First-principles data

Li₂Mo₃S₄ in P1, No. 1 / DD-r2SCANH with spin-orbit coupling / DD-r2SCANH minimum direct gap minus fundamental gap 0.15 eV